1. CoAg3Cu2 intermetallic (C2/m, monoclinic): EAM (force field) unit-cell volume 176.4 Å³, number of formula units Z 2
2. Hf2IrPd intermetallic (I4/mmm, tetragonal): PET-OMat-S (machine-learned potential) unit-cell volume (8 atoms) 143.5 Å³
3. CrNiMo2B2 (Pnc2): r²SCAN unit-cell volume 254.1 Å³, number of formula units Z 4
4. BaSiF (R-3m, rhombohedral): r²SCAN unit-cell volume (hexagonal axes) 414.5 Å³, number of atoms in the cell 18
5. Nb2Ru3 intermetallic (I4/mmm, tetragonal): r²SCAN unit-cell volume (Z = 2) 156.6 Å³
6. barium iridium germanide (Ba5IrGe2) (Fmmm, orthorhombic): r²SCAN unit-cell volume (Z = 8) 2298 Å³, volume per atom 35.90 Å³
7. CuZn4P3 (Cm): r²SCAN unit-cell volume 270.9 Å³, number of formula units Z 2, volume per atom 16.93 Å³
8. W4CrFePtCu (Pbcm, orthorhombic): r²SCAN unit-cell volume (Z = 8) 934.4 Å³
9. calcium indium antimonide (Ca4InSb) (P4/mmm, tetragonal): r²SCAN unit-cell volume (6 atoms) 215.0 Å³
10. Cs2CdGeTe4 (Fddd): r2SCAN+rVV10 unit-cell volume (64 atoms) 2597 Å³
11. Sb4Si3GeS4 (I-42m): r2SCAN+rVV10 unit-cell volume 499.6 Å³, number of formula units Z 2, volume per atom 20.82 Å³
12. ilmenite-type magnesium metagermanate (R-3, rhombohedral): LDA unit-cell volume (hexagonal axes, Z = 6) 285.7 Å³
13. Al4GeSb2Te (I-42m, tetragonal): r2SCAN+rVV10 unit-cell volume 445.4 Å³, number of formula units Z 2, volume per atom 27.84 Å³
14. BaSr3Y2O6 (C2): PBEsol unit-cell volume 384.1 Å³, number of atoms in the cell 24
15. scandium yttrium nitride (Sc4YN5) (C2/m, monoclinic): SevenNet-l3i5+D3(BJ) (machine-learned potential) unit-cell volume (Z = 2) 237.8 Å³
16. scandium palladium germanide (Sc5PdGe4) (P4/mmm, tetragonal): PET-OMAD-S (machine-learned potential) unit-cell volume 179.4 Å³, number of formula units Z 1